First-principles data

formula  symmetry  theory  number of electrons in occupied 5d states per Pt atom  occupied Pt 5d band centre relative to E_F [eV]  number of electrons in occupied 3d states per Cu atom  occupied Cu 3d band centre relative to E_F [eV]
CuMgPt2  I4/mmm, #139  DFT-r2SCAN  9.3  -2.98  9.8  -2.28